SOGGA11 run on orthorhombic molybdenum diphosphide (Cmc21), [001]–[010] shear strain: +4.5% finished: density of states within about 0.2 eV of the Fermi energy = 0.175 states/eV per atom, strain energy = 13.78 meV atom⁻¹, τ_shear = 6.618 GPa
r²SCAN run on rhombohedral GeOTi2 (R3m) finished: density of states within about 0.2 eV of the Fermi energy = 0.561 states/eV per atom, average vF = 2.845 10⁵ m/s
optB86b-vdW run on Co2Ir2Ru, slab model of the (0001) surface, about 10 Å thick, orientation given in the ordered crystal's axes, with silver in place of the outermost iridium finished: density of states within about 0.2 eV of the Fermi energy = 1.023 states/eV per atom, near-EF spin polarization = -32.05 %, largest atomic spin magnetic moment = 1.141 Bohr magnetons
HSE06 run on rhombohedral La2PPd6(0001) (R-3m), 5.7 Å thick film finished: density of states within about 0.2 eV of the Fermi energy = 0.486 states/eV per atom